* C18H26Lu2N2O20 [P-1]: r2SCAN+rVV10 hole density of states mass 13 m_e, effective density of valence states at 300 K 1.2e+21 per cm³, distance to the next valence band 0.00 eV